DFT-PBEsol predicts that Sn2Ba (space group P-3m1, #164) has a net spin moment of 0.00 Bohr magnetons per atom.
r2SCAN+rVV10 predicts that V_Ti^0 (site 1 of 2) in Ti4Ba3O9 (space group R-3m, #166) (32-atom cell) has a mean density of states in a window of roughly ±0.4 eV centred on EF of 0.267 states/eV per atom, a spin polarization around the Fermi energy of 67.47 %, a net magnetic moment of the simulation cell (spin only) of 3.993 μ_B and a largest single-site spin moment (m_max) of 0.622 μ_B.
DFT-PBEsol gives NaK3Se2 (space group P-4m2, #115) a calculated smallest direct gap of 2.082 eV.
r2SCAN+rVV10 shifted to the HSE06 gap gives Np(HPO3)2 (space group C2/m) an E_onset (direct absorption, α = 1/μm) of 4.00 eV, a calculated onset–gap separation (E_onset − E_gap) of 0.07 eV, an E_onset (direct absorption, α = 10/μm) of 5.93 eV, a linear absorption coefficient (direct transitions, 589 nm) of 0.00 per μm and a maximum theoretical PV efficiency for a 0.5-micrometer-thick absorber (direct absorption only) of 0.0 %.
r2SCAN with HSE06 band edges predicts that Sc vacancy in AgScS2 (space group P-3m1) has a zero-phonon energy for electron capture at a centre of charge +1 of 1.18 eV and a lattice relaxation energy for electron capture by the +1 charge state of 1.51 eV.
DFT-r2SCAN predicts that CuCaGe (space group P-6m2, #187) has an enthalpy of formation of -0.49 eV per atom.
DFT-r2SCAN gives the Mo4CH2(010) surface (space group Pbam, #55) an electron work function of 4.02 eV.
r2SCAN+rVV10 gives Ga4GeO8 (001) (C2/m) on Ba2ZnN2 (001) (I4/mmm) a W_sep of 0.92 J/m2, a shortest interatomic distance across the interface of 2.77 Å and an interfacial dipole of 3.26 eV.
DFT-HSE06 predicts that LiAgF4 (space group C2/c) has a calculated lowest direct bandgap of 3.52 eV and a calculated fundamental gap including spin–orbit effects of 3.39 eV.
DFT-r2SCAN predicts that Ti3HfAs2P2 (space group P3m1, #156) has an occupied As 4p band center relative to the Fermi level of -3.40 eV, a per-atom electron population of the occupied P(3p) states of 3.8 and an occupied P 3p band center relative to the Fermi level of -4.22 eV.
DFT-r2SCAN gives LiNbO3-type SnZnO3 an ε∞ of 4.33, an ionic dielectric constant ε_ion of 11.5, a RI of 2.08, a refractive index anisotropy (Δn) of 0.035, a normal-incidence reflectance below the band gap of 0.123 and an electronic part of the polarisability (αel) of 7.05 Å³ per formula unit.
r2SCAN with HSE06 band edges predicts that F_O in PdZnLa2O6 (space group P21/c, #14) (site 4e at 0.34 0.21 0.05) has a no. of unpaired electrons for defect charge +1 of 0.00 and a no. of unpaired electrons for defect charge 0 of 1.
DFT-r2SCAN predicts that Mn2Ge (space group P63/mmc, #194) has a G of 44.4 GPa, a Young's modulus of elasticity of 114 GPa, a Poisson's ratio σ of 0.28, a density ρ of 7.00 g/cm3, a bulk modulus B of 86.6 GPa and a universal anisotropy index A^U of 0.79.
DFT-HSE06 gives F on N's site next to Li on Ga's site in wurtzite GaN (space group P63mc) a spin magnetic moment in the +1 charge state of 1 μ_B and a spin magnetic moment in the 0 charge state of 0 μ_B.
r2SCAN shifted to the HSE06 gap predicts that SnMn2Na2S6 (space group C2/m, #12) has a RI at 589 nm (32° from the c axis) of 2.18, a refractive index at 589 nm in a direction 51° from the a axis of 2.65 and a refractive index along the b axis at 589 nm of 3.17.
DFT-r2SCAN predicts that Ag and Cu on each other's sites in AgCu2TeO6 (space group C2/c) (charge: 0) has a formation energy of a close antisite pair of 0.34 eV.